Computed values

With r2SCAN+rVV10, we obtain for BaPb2(CO3)2F2 in R-3m an isochoric specific heat at 298 K of 0.329 J/(g K).